{"formula": "TaW2Al5", "sg": "P4/mmm", "xc": "DFT-HSE06", "cell volume V [Å³]": 123.2, "number of atoms in the cell": 8}
{"formula": "Ta3In", "sg": "P4/mmm", "xc": "DFT-r2SCAN", "unit-cell volume [Å³]": 74.84, "number of formula units Z": 1}
{"formula": "Ge₂TaZr₂", "sg": "P4/mbm, #127", "xc": "PET-OMAD-S (machine-learned potential)", "conventional cell volume (10 atoms) [Å³]": 178.8}
{"formula": "BaHfO2S", "sg": "P4/mmm", "xc": "AM05", "unit cell volume [Å³]": 88.55, "number of atoms in the cell": 5, "volume per atom [Å³]": 17.71}
{"formula": "red bronze KMo3O9", "sg": "C2/m", "xc": "HSE06+D3", "unit cell volume [Å³]": 690.0, "number of formula units Z": 4, "volume per atom [Å³]": 13.27}
{"formula": "Al₂Mg", "sg": "Cmcm, #63", "xc": "EAM (force field)", "unit cell volume [Å³]": 222.3, "number of formula units Z": 4}
{"formula": "GaMg₂Si₃Y₆", "sg": "I4mm, #107", "xc": "r2SCAN+D3(BJ)-ATM", "unit cell volume (Z = 2) [Å³]": 560.4}
{"formula": "Cu₂IrO₄", "sg": "P-1, #2", "xc": "DFT-r2SCAN", "volume of the conventional unit cell (7 atoms) [Å³]": 84.42, "volume per atom [Å³]": 12.06}
{"formula": "Zr2As2S", "sg": "I4/mmm", "xc": "DFT-r2SCAN", "conventional cell volume [Å³]": 325.8, "number of formula units Z": 2}
{"formula": "thortveitite-type As₂Ca₂O₇", "sg": "C2/m, #12", "xc": "r2SCAN+rVV10", "conventional cell volume [Å³]": 313.1, "number of formula units Z": 2}
{"formula": "ScSb", "sg": "P213", "xc": "PET-OMat-S (machine-learned potential)", "volume of the conventional unit cell [Å³]": 189.1, "number of formula units Z": 4}
{"formula": "Ta8Pd", "sg": "I4/mmm", "xc": "DFT-PBEsol", "unit cell volume [Å³]": 311.2, "number of formula units Z": 2}
{"formula": "Li4Mn3NiO8", "sg": "C2/m", "xc": "PBE+U", "unit cell volume (32 atoms) [Å³]": 295.4, "volume per atom [Å³]": 9.230}
{"formula": "Sn₄YZr₆", "sg": "R-3m, #166", "xc": "DFT-r2SCAN", "cell volume V (hexagonal axes) [Å³]": 776.5, "number of atoms in the cell": 33}
{"formula": "AlGe₂InO₇", "sg": "Imma, #74", "xc": "DFT-r2SCAN", "volume of the unit cell [Å³]": 434.7, "number of atoms in the cell": 44}
{"formula": "ClFN₂Sr₄", "sg": "R-3m, #166", "xc": "DFT-r2SCAN", "unit cell volume (hexagonal axes) [Å³]": 500.9, "number of formula units Z": 3, "volume per atom [Å³]": 20.87}